| formula | symmetry | method | remark | magnetic moment [μB/formula unit] |
|---|---|---|---|---|
| AlFeMn2Ta2 | Cmcm, no. 63 | GGA-PBEsol | another spin order may be lower | 2.9 |
| CdLi2SiS4 | I-42m, no. 121 | r2SCAN+rVV10 | - | 0.00 |
| Ga2Li | P6_222, no. 180 | r²SCAN | - | 0.00 |
| C15 Co2Hf | Fd-3m, no. 227 | GGA-PBEsol | - | 0.5 |
| TlCu2Te2 | I4/mmm | r2SCAN+rVV10 | - | 0.00 |
| VFe2Zn3 | P4/mmm | HSE | another spin order may be lower | 6.50 |
| TiSnO4 | Pnc2 | r²SCAN | - | 0.00 |
| PbNaAsTe3 | Cm, no. 8 | r2SCAN+rVV10 | - | 0.00 |
| Ge2As2S7 | Fdd2, no. 43 | r²SCAN | - | 0.00 |
| PbO | I4/mmm | r²SCAN | - | 0.00 |
| Be6C2N | I4/mmm, no. 139 | r²SCAN | - | 0.00 |
| Bi2Co2VTi | P-4m2, no. 115 | BLYP | another spin order may be lower | 1.00 |